Computed values

DFT-PBEsol predicts that Ti₄CN₃ (Pmmm) has a unit cell volume (Z = 1) of 75.48 Å³.

DFT (r2SCAN) predicts that MnAlSi (P4/nmm) has a unit cell volume (6 atoms) of 83.58 Å³ and a volume per atom of 13.93 Å³.

MACE-MPA-0 (machine-learned potential) gives Cr₂AlB₂ MAB phase a unit cell volume (10 atoms) of 94.68 Å³.

HSE06+D3 predicts that PTe₁₆Se₇O₅₆ (Cm) has a unit cell volume of 2376 Å³ and a number of formula units Z of 2.

PET-OMAD-S (machine-learned potential) gives Cd₂Pb₃SnS₆ (P3m1) a unit cell volume (12 atoms) of 278.6 Å³ and a volume per atom of 23.22 Å³.

DFT (r2SCAN) gives Zn₇CuO₈ (P4/mmm) a unit cell volume (Z = 1) of 154.6 Å³.

MACE-MPA-0 (machine-learned potential) predicts that In₄BAs₅ (I4̄) has a unit cell volume of 521.5 Å³ and a number of atoms in the cell of 20.

DFT (LDA) gives NaGaTe₂ (I4̄2d) a unit cell volume (Z = 4) of 515.0 Å³.

DFT (LDA) gives In₂GaAs₃ (Cm) a unit cell volume (12 atoms) of 309.9 Å³.

DFT-PBEsol gives PrInN2 (Pna21) a unit cell volume of 286.6 Å³, a number of atoms in the cell of 16 and a volume per atom of 17.91 Å³.

DFT-PBEsol gives ordered Hf₀.₇₅Zr₀.₂₅Se₂ (P4̄2m) a unit cell volume (12 atoms) of 275.7 Å³.

DFT (r2SCAN) predicts that BaCu₂O₂ (I4₁/amd) has a unit cell volume of 329.6 Å³, a number of atoms in the cell of 20 and a volume per atom of 16.48 Å³.